At the r2SCAN+U level, K2FeF4 (I4/mmm) shows an avg. Bader charge (K) of 0.89 e, an avg. Bader charge (Fe) of 1.57 e and an avg. Bader charge (F) of -0.84 e.